First-principles data

Bi$_{3}$Te$_{2}$Cl$_{10}$ (space group No. 2) by r2SCAN+rVV10 shifted to the HSE06 gap -> refractive index at long wavelengths 2.35, electronic permittivity 5.52, refractive index at 589 nm 2.13, birefringence at long wavelengths 0.306, birefringence at 589 nm 1.018, onset of direct absorption at 1 per μm 1.76 eV
K3OI (space group Pm-3m), Tm on K's site, in the growth that favours it most by r2SCAN+rVV10 with HSE06 band edges (remark: further charges may be stable) -> formation energy with Fermi level at valence band top (charge +2) 1.51 eV, formation energy with Fermi level at valence band top (charge +1) 3.06 eV, formation energy with Fermi level at valence band top (charge 0) 4.91 eV
Hg$_{3}$TeSe$_{2}$(132) surface (space group No. 44) by r2SCAN -> surface energy 0.17 J/m2
AgAsO$_{2}$ (space group No. 5) by r2SCAN (remark: signs depend on the cell's orientation) -> Pockels coefficient (r12) 0.86 pm/V, Pockels coefficient (r52) -0.61 pm/V, Pockels coefficient (r43) -0.60 pm/V, Pockels coefficient (r22) -0.55 pm/V, Pockels coefficient (r61) 0.33 pm/V, Pockels coefficient (r63) -0.27 pm/V
CaLaMgGa (space group F-43m) by r2SCAN -> volume 27.8 Å³/atom
kesterite ZnCu$_{2}$GeS$_{4}$, temperature: 300 K by r2SCAN -> lattice thermal conductivity (a) 8.3 W/(m K), lattice thermal conductivity (b) 8.3 W/(m K), lattice thermal conductivity (c) 8.2 W/(m K)
VLiRb$_{2}$Cl$_{6}$ (space group No. 12) by r2SCAN+U and HSE06 -> highest polar longitudinal frequency 359 cm-1
HgGeSe (space group C2/m) by HSE06 with spin–orbit coupling -> undoped Seebeck coefficient (300 K) -17 μV/K, undoped Seebeck coefficient (600 K) -29 μV/K, undoped Seebeck coefficient (900 K) -37 μV/K
MgAu$_{2}$S$_{4}$O$_{16}$ (space group No. 43) by r2SCAN -> mean Bader charge (Mg) 1.82 e, mean Bader charge (Au) 1.33 e, mean Bader charge (S) 4.06 e, mean Bader charge (O) -1.30 e
BaGeF6 (space group R-3m) by r2SCAN (remark: has imaginary modes; without LO-TO splitting) -> highest zone-center phonon frequency 627 cm-1
ZnIr$_{2}$Sc$_{3}$ (space group No. 123) by PBEsol -> bulk modulus 132 GPa
MgSiTeO$_{6}$ (space group No. 163) by r2SCAN shifted to the HSE06 gap -> refractive index at long wavelengths 1.80, electronic permittivity 3.25, refractive index at 589 nm 1.82, birefringence at long wavelengths 0.101, birefringence at 589 nm 0.107, Abbe number 57